Simulation summary

FePtGaO6 (P-31c) by r2SCAN+U → mean Bader charge on iron atoms 1.98 e, mean Bader charge on platinum atoms 1.92 e, mean Bader charge on gallium atoms 2.02 e, mean Bader charge on oxygen atoms -0.99 e
calcium zinc hydride (CaZnH4) (Cmcm, orthorhombic) by r2SCAN → mean Bader charge on calcium atoms 1.54 e, mean Bader charge on zinc atoms 0.68 e, mean Bader charge on hydrogen atoms -0.55 e